First-principles data

ErNi2Al3 [P6/mmm, #191] | DFT-r2SCAN | states at the Fermi level 0.35 per eV per atom